Simulation summary

MACE-MPA-0 (machine-learned potential) run on Pt2CuIn (P4/mmm) finished: conventional cell volume (Z = 1) = 63.43 Å³
r2SCAN run on trigonal Ag2KRbSe2 (P-3m1, #164) finished: conventional cell volume = 170.9 Å³, number of atoms in the cell = 6
r2SCAN run on Ti2NbBi (P4/mmm) finished: conventional cell volume = 74.52 Å³, number of atoms in the cell = 4
r2SCAN+rVV10 run on rhombohedral RhTe6 (R-3, #148) finished: conventional cell volume (hexagonal axes) = 579.4 Å³, number of formula units Z = 3
PET-OMat-S (machine-learned potential) run on hexagonal AuV4C2P (P-6m2, #187) finished: conventional cell volume (Z = 1) = 95.12 Å³, volume per atom = 11.89 Å³
r2SCAN run on rhombohedral ZnCu3MgSi (R3m, #160) finished: conventional cell volume (hexagonal axes, Z = 3) = 239.8 Å³
r2SCAN+U run on rhombohedral K2Mn2VO8As (R3, #146) finished: conventional cell volume (hexagonal axes) = 669.1 Å³, number of atoms in the cell = 42
LDA run on trigonal Ge2In2Te5 (P-3m1, #164) finished: conventional cell volume = 252.5 Å³, number of atoms in the cell = 9
PBEsol run on triclinic SrAs2Se3S (P1, #1) finished: conventional cell volume (7 atoms) = 190.6 Å³, volume per atom = 27.23 Å³
r2SCAN run on tetragonal Cu2GdI5 (I4/m, #87) finished: conventional cell volume = 562.2 Å³, number of formula units Z = 2
PBE run on orthorhombic ErSeI (Pmmn, #59) finished: conventional cell volume = 240.1 Å³, number of atoms in the cell = 6
PET-OMAD-S (machine-learned potential) run on monoclinic ZnAgCd2 (Pm, #6) finished: conventional cell volume (Z = 1) = 71.34 Å³
PBEsol run on tetragonal Zn2Pb3S5 (I4/mmm, #139) finished: conventional cell volume = 447.6 Å³, number of atoms in the cell = 20
r2SCAN run on monoclinic Cu2InLuTe4 (P2/m, #10) finished: conventional cell volume (8 atoms) = 221.0 Å³, volume per atom = 27.63 Å³
PBE run on rock-salt lanthanum nitride (Fm-3m, #225) finished: conventional cell volume = 149.7 Å³, number of atoms in the cell = 8
r2SCAN+rVV10 run on monoclinic VTl2CsO4 (P21/m, #11) finished: conventional cell volume = 330.2 Å³, number of formula units Z = 2
r2SCAN run on Pd4SbAs (Cmc21) finished: conventional cell volume = 397.7 Å³, number of formula units Z = 4
optB86b-vdW run on tetragonal CdBaSi (P4/nmm, #129) finished: conventional cell volume (Z = 2) = 166.3 Å³
r2SCAN run on triclinic ZnAgSr2F8 (P-1, #2) finished: conventional cell volume = 178.9 Å³, number of formula units Z = 1
r2SCAN run on tetragonal RhCoYB2C (I-4m2, #119) finished: conventional cell volume (12 atoms) = 137.3 Å³
PET-OMat-S (machine-learned potential) run on BaRhAl2 (R-3m) finished: conventional cell volume (hexagonal axes, Z = 3) = 297.7 Å³
r2SCAN+U run on FeS2O6 (P-1) finished: conventional cell volume = 259.6 Å³, number of formula units Z = 2
r2SCAN run on orthorhombic Zn3Pt5Mg2 (Pmmm, #47) finished: conventional cell volume = 146.3 Å³, number of formula units Z = 1, volume per atom = 14.63 Å³
MACE-MPA-0 (machine-learned potential) run on monoclinic Mo2MgCaO8 (P2, #3) finished: conventional cell volume (Z = 1) = 149.4 Å³
PBEsol run on γ-silicon nitride (Fd-3m, #227) finished: conventional cell volume = 464.7 Å³, number of atoms in the cell = 56
PBE+D3(BJ) run on rhombohedral ZnCdS2 (R3m, #160) finished: conventional cell volume (hexagonal axes) = 266.7 Å³, number of formula units Z = 3
PBEsol run on orthorhombic Rh4CoSrP2 (Immm, #71) finished: conventional cell volume = 237.1 Å³, number of atoms in the cell = 16, volume per atom = 14.82 Å³
PBEsol run on orthorhombic W2ZrHfO8 (C222, #21) finished: conventional cell volume = 299.6 Å³, number of formula units Z = 2, volume per atom = 12.48 Å³
LDA run on hexagonal Cu3S2Se (P-6m2, #187) finished: conventional cell volume (12 atoms) = 203.3 Å³
LDA run on ZrTiSe4 (P2/m) finished: conventional cell volume = 131.1 Å³, number of atoms in the cell = 6, volume per atom = 21.86 Å³
GFN1-xTB (tight binding) run on trigonal MoW3SSe7 (P3m1, #156) finished: conventional cell volume = 225.3 Å³, number of formula units Z = 1, volume per atom = 18.78 Å³
HISS run on hexagonal Al6Hf2Y (P6/mmm, #191) finished: conventional cell volume = 165.1 Å³, number of formula units Z = 1, volume per atom = 18.35 Å³